First-principles data

Crystal	Symmetry	Case	Theory	Remark	Result
alpha-aluminum(III) oxide	#167	As_Al	r2SCAN with HSE06 band edges	-	emission FWHM at 300 K for electron capture in charge state +2 1.05 eV
Ba₃CdTa₂O₉ (barium cadmium tantalate)	#164	V_Ba, 2d site at (1/3, 2/3, 0.34)	r2SCAN with HSE06 band edges	further charges may be stable	emission FWHM at 300 K for electron capture in charge state -1 0.72 eV
strontium copper zinc oxide Sr₉Cu₂Zn₄O₁₄	#12	Zn_Sr, Wyckoff 4i, at 0.19 0 0.73 in direct coordinates	r2SCAN with HSE06 band edges	-	emission FWHM at 300 K for electron capture in charge state +1 0.55 eV
6H-carborundum	#186	B_Si, Wyckoff position 2b at (1/3, 2/3, 0.17)	HSE06 hybrid DFT	further charges may be stable	emission FWHM at 300 K for electron capture in charge state 0 0.69 eV
BeSnAsP	#24	Sb_Sn	r2SCAN with HSE06 band edges	further charges may be stable	luminescence band width at 300 K for capture of a hole by the defect with charge 0 0.28 eV
WO3	P21/c	interstitial Co	HSE06 hybrid DFT	-	emission FWHM at 300 K for electron capture in charge state +3 0.65 eV
monoclinic HfO2	P21/c	interstitial Pd	DD-RSH-CAM	-	luminescence band width at 300 K for capture of a hole by the defect with charge +1 0.78 eV
Cu₂ZnSiTeS₃	#8	V_Si	r2SCAN with HSE06 band edges	further charges may be stable	emission FWHM at 300 K for electron capture in charge state +1 0.38 eV
rhombohedral lithium metaniobate	#161	V_O	HSE06 hybrid DFT	further charges may be stable	luminescence band width at 300 K for capture of a hole by the defect with charge +1 0.71 eV
tetragonal yttrium orthoniobate	#88	N_O	r2SCAN with HSE06 band edges	further charges may be stable	emission FWHM at 300 K for electron capture in charge state 0 0.70 eV
rhombohedral dibismuth tritelluride	-	Teᵢ	r2SCAN+rVV10 with HSE06 band edges	-	emission FWHM at 300 K for electron capture in charge state +1 0.28 eV
triclinic magnesium pyrovanadate	-	F_O, Wyckoff 2i, at 0.13 0.46 0.79 in direct coordinates	HSE06 hybrid DFT	-	luminescence band width at 300 K for capture of a hole by the defect with charge 0 0.80 eV
Cs2LiScCl6	R-3m	O on Cl's site, site 18h at 0.16 0.84 0.04	r2SCAN+rVV10 with HSE06 band edges	-	emission FWHM at 300 K for electron capture in charge state 0 0.71 eV
Sr₃SbBO₃	#194	V_O	r2SCAN with HSE06 band edges	-	emission FWHM at 300 K for electron capture in charge state +1 0.64 eV
LiNbO3-type zinc metatitanate	-	Al_Ti	r2SCAN with HSE06 band edges	further charges may be stable	emission FWHM at 300 K for electron capture in charge state 0 0.62 eV
BeCdSn2As4	I-4	As vacancy	r2SCAN+rVV10 with HSE06 band edges	further charges may be stable	emission FWHM at 300 K for electron capture in charge state 0 0.23 eV
brannerite-type CdV2O6	C2/m	Mo on V's site	r2SCAN with HSE06 band edges	further charges may be stable	luminescence band width at 300 K for capture of a hole by the defect with charge 0 0.44 eV
α-dilanthanum trisulfide	-	O_S, crystallographic site 4c, frac. coords. [0.01, 0.25, 0.39]	r2SCAN+rVV10 with HSE06 band edges	-	emission FWHM at 300 K for electron capture in charge state +1 0.49 eV
β-gallium sesquioxide	-	W_Ga, Wyckoff 4i, at 0.34 0 0.19 in direct coordinates	HSE06 hybrid DFT	-	emission FWHM at 300 K for electron capture in charge state +3 0.73 eV